## orthorhombic Sn₂Ge₇Si (space group Imm2, No. 44)
GFN1-xTB (tight binding) results
volume of the conventional unit cell: 508.0 Å³
number of formula units Z: 2
volume per atom: 25.40 Å³

## tetragonal NbRh₂Co (space group P4/mmm, No. 123)
DFT (LDA) results
unit-cell volume (4 atoms): 52.43 Å³

## rhombohedral RbYS₂ (space group R3̄m, No. 166)
DFT (LDA) results
conventional cell volume (hexagonal axes): 305.4 Å³
number of formula units Z: 3

## trigonal K₉I₈ (space group P3̄m1, No. 164)
r²SCAN+rVV10 results
cell volume V: 773.3 Å³
number of formula units Z: 1

## orthorhombic Zr₂Co₄Ga₃ (space group Cmce, No. 64)
DFT (r2SCAN) results
unit cell volume (36 atoms): 513.0 Å³

## tetragonal Ti₄CoAg₃ (space group P4/mmm, No. 123)
DFT (r2SCAN) results
conventional cell volume (Z = 1): 129.5 Å³
volume per atom: 16.18 Å³

## tetragonal Na₂Ti₂As₂O (space group I4/mmm, No. 139)
DFT-PBE results
unit cell volume: 255.5 Å³
number of formula units Z: 2
volume per atom: 18.25 Å³

## tetragonal Ca₂FeVO₆ (space group P4/mmm, No. 123)
DFT-PBEsol results
unit-cell volume (10 atoms): 104.2 Å³
volume per atom: 10.43 Å³